Q: What does GGA-PBEsol give for TaNbCo6 in P-6m2?
A: The cell volume is 92.12 Å³ and the number of atoms in the cell is 8.

Q: What does r²SCAN give for GaFe4V3 in No. 47 (remark: doubtful)?
A: The cell volume (8 atoms) is 101.2 Å³ and the volume per atom is 12.65 Å³.

Q: What does r2SCAN+U give for WAl2O6 in No. 60?
A: The cell volume (36 atoms) is 341.6 Å³ and the volume per atom is 9.490 Å³.

Q: What does GGA-PBEsol give for AlInAsSb in No. 160?
A: The cell volume (hexagonal axes) is 342.5 Å³, the number of formula units Z is 3 and the volume per atom is 28.54 Å³.

Task: estimate the r2SCAN+U result for V2GaInO6 in No. 146.
Answer: cell volume (hexagonal axes) 319.8 Å³ and number of atoms in the cell 30

Q: What does r2SCAN+D3(BJ)-ATM give for Y2SiSe in No. 166?
A: The cell volume (hexagonal axes, 12 atoms) is 295.2 Å³.

Q: What does HSE06+D3 give for Nd2Zr2O7 (neodymium zirconate) in No. 227?
A: The cell volume is 1194 Å³ and the number of atoms in the cell is 88.

Task: estimate the r²SCAN result for NaSbF4 (sodium tetrafluoroantimonate) in No. 13.
Answer: cell volume 211.2 Å³ and number of formula units Z 2

Task: estimate the optB88-vdW result for GaB4N3P2 in No. 44.
Answer: cell volume 189.9 Å³, number of formula units Z 2 and volume per atom 9.496 Å³

Q: What does r²SCAN give for ordered Hf0.5Zr0.5O2 in No. 65?
A: The cell volume (12 atoms) is 151.7 Å³.

Q: What does r²SCAN give for Ga2LiAsSe2 in No. 119?
A: The cell volume is 276.6 Å³, the number of formula units Z is 2 and the volume per atom is 23.05 Å³.

Task: estimate the r²SCAN result for ZrGaCN in No. 160.
Answer: cell volume (hexagonal axes) 158.6 Å³ and number of atoms in the cell 12

Task: estimate the GGA-PBE result for Ti2NbHfO8 in No. 115.
Answer: cell volume (Z = 1) 127.4 Å³

Task: estimate the r2SCAN+rVV10 result for CsScTe2 in R-3m.
Answer: cell volume (hexagonal axes) 425.3 Å³ and number of atoms in the cell 12

Task: estimate the r²SCAN result for CuZr3N in No. 63.
Answer: cell volume 331.2 Å³ and number of atoms in the cell 20

Task: estimate the PBE+D3(BJ) result for VBiSe4 in No. 156.
Answer: cell volume 139.6 Å³ and number of atoms in the cell 6